Simulation summary

tetragonal YBaSe2F (P4/mmm, #123); r2SCAN+rVV10 shifted to the HSE06 gap; refractive index n (λ → ∞): 2.24; high-frequency dielectric constant: 5.02; n(589 nm): 2.38; long-wavelength birefringence: 0.263; optical anisotropy Δn (589 nm): 0.351; direct absorption onset at α = 1 μm⁻¹: 2.78 eV
rhombohedral ordered Ga0.25Al1.75O3 (R-3, #148), Cl substitutional on O, on the 18f position with (x, y, z) = (0.0, 0.16, 0.25); HSE (remark: further charges may be stable); (-1/+1) CTL above the VBM: 6.24 eV; (-1/+1) CTL below the CBM: 1.21 eV
monoclinic Ru2Sr2P2N (C2/m, #12); r²SCAN; Sr 4d contribution to N(EF) in states per eV per Sr atom: 0.22; Ru 4d contribution to N(EF) in states per eV per Ru atom: 0.77; P 3p contribution to N(EF) in states per eV per P atom: 0.23; N 2p contribution to N(EF) in states per eV per N atom: 0.31
Na3Cr3TiS8 (R-3m); r2SCAN shifted to the HSE06 gap; refractive index n (λ → ∞): 2.73; high-frequency dielectric constant: 7.46; n(589 nm): 2.73; long-wavelength birefringence: 0.468; optical anisotropy Δn (589 nm): 0.260; direct absorption onset at α = 1 μm⁻¹: 1.80 eV